Calculated properties

BaCaTi₂N₄ [P4/nmm] was studied in r²SCAN, where its conventional cell volume (16 atoms) equals 236.2 Å³.
SnSi₇ [P3m1] was studied in GFN1-xTB (tight binding), where its conventional cell volume equals 184.4 Å³, its number of formula units Z equals 1 and its volume per atom equals 23.05 Å³.
Within r²SCAN+rVV10, Cs₂Pb₂O₃ [I2₁3] is found to have a conventional cell volume of 730.0 Å³ and a number of formula units Z of 4.
Within r²SCAN, ottemannite ditin trisulfide [Pnma] is found to have a conventional cell volume (Z = 4) of 497.0 Å³.
HfSnO₄ [P2₁2₁2] was studied in PET-MAD-S 1.6 (machine-learned potential), where its conventional cell volume (12 atoms) equals 144.6 Å³ and its volume per atom equals 12.05 Å³.
Within GGA-PBEsol, BeZnS₂ [P3m1] is found to have a conventional cell volume of 66.74 Å³ and a number of formula units Z of 1.
YRu₂RhB [P4/mmm] was studied in GGA-PBEsol, where its conventional cell volume (5 atoms) equals 71.40 Å³ and its volume per atom equals 14.28 Å³.
Within PET-MAD-S 1.6 (machine-learned potential), Au₄V₂O₇ [P3̄m1] is found to have a conventional cell volume of 174.7 Å³ and a number of formula units Z of 1.
Nb₃Mo₃Al₂ [Pmm2] was studied in GGA-PBEsol, where its conventional cell volume equals 127.1 Å³ and its number of atoms in the cell equals 8.
Pb₂SnTiO₆ [Fm3̄m] was studied in SevenNet-l3i5 (machine-learned potential), where its conventional cell volume equals 532.4 Å³ and its number of atoms in the cell equals 40.
Within r²SCAN+rVV10, AsTeCl [R3m] is found to have a conventional cell volume (hexagonal axes, 9 atoms) of 243.6 Å³.
Within PW91, Ga₂AlSb₃ [I4̄m2] is found to have a conventional cell volume of 360.8 Å³ and a number of atoms in the cell of 12.